Calculated properties

Q: What does VASP (PBEsol, Makov-Payne) give for fourfold vacancy beside Sr in HfO2 at Δμ(O) = −1 eV?
A: The thermal trap depth of the first electron is 1.23 eV and the defect relaxation energy for the first captured electron is 1.03 eV.